First-principles data

Formula & Symmetry & Theory & Incompressibility [GPa] \\
\hline
hexagonal Sc2SbP & No. 194 & r²SCAN & 85 \\
hexagonal LaTeF & No. 187 & r²SCAN & 74 \\
trigonal Ir2ScO6 & No. 162 & r²SCAN & 186 \\
orthorhombic Zr4ThCeN8 & No. 38 & r²SCAN & 207 \\
monoclinic Co2La2Ge2C & No. 12 & r²SCAN & 90 \\
tetragonal BiSn2In & No. 123 & r²SCAN+rVV10 & 51 \\
triclinic TeSe & No. 1 & GGA-PBEsol & 36 \\
ZrTi2PdO & I4/mcm & r²SCAN & 172 \\